When B1 strontia is calculated with DFT-LDA, the cell volume V (Z = 4) is 129.9 Å³.